{"compound": "Chevrel-phase Mo₃S₄", "system": "isolated Bi impurity", "method": "r²SCAN", "remark": "it replaces S", "E_sol at the solubility limit [eV]": 0.57, "misfit volume ΔV [Å³ per solute atom]": 3.9}
{"compound": "Er₂CoS₂O₁₄Te₂", "space_group": "P-1, No. 2", "method": "HSE06", "remark": "4f moments left out", "maximum magnitude of the atomic-sphere moment μ(Co) [Bohr magnetons]": 2.63}
{"compound": "PtMn₃O₈", "space_group": "R-3m, No. 166", "method": "r2SCAN+U+rVV10", "elastic shear modulus [GPa]": 50.6, "E-modulus [GPa]": 125, "Poisson's ratio σ": 0.24, "D_calc [g/cm3]": 6.24, "bulk modulus [GPa]": 48.6, "elastic anisotropy index Aᵁ": 9.6}
{"compound": "Mg₄CsSb₃", "space_group": "P4/mmm, No. 123", "method": "PBEsol", "bulk elastic modulus [GPa]": 23}
{"compound": "Ag₂IrY₃", "space_group": "Cmmm, No. 65", "method": "r²SCAN", "plasma frequency ωp [eV]": 4.21, "square root of the mean-square Fermi velocity [×10⁵ m/s]": 4.97, "product of resistivity and mean free path [×10⁻¹⁶ Ω m²]": 14.6, "lowest free-carrier plasma energy [eV]": 3.95, "ωp,max [eV]": 4.48, "ρλ product along the best axis [×10⁻¹⁶ Ω m²]": 13.2}
{"compound": "CsMnInCl4", "space_group": "P21/m", "method": "r2SCAN+U+rVV10", "effective hole mass parallel to a [m0]": 0.61, "hole effective mass perpendicular to the ab plane [m0]": 7.1, "b-axis hole effective mass [m0]": 24}
{"compound": "NiCo₂Ti₂", "space_group": "Cmcm, No. 63", "method": "r²SCAN", "formation energy per atom [eV/atom]": -0.30}
{"compound": "PaScLiSe₄", "space_group": "Imma, No. 74", "method": "r2SCAN+rVV10 shifted to the HSE06 gap", "n(0)": 2.41, "electronic part of the relative permittivity (εel)": 5.79, "real part of the complex refractive index at 589 nm": 2.62, "long-wavelength Δn": 0.025, "birefringence Δn at 589 nm": 0.154, "threshold energy for direct absorption of 1 per micrometer [eV]": 1.87}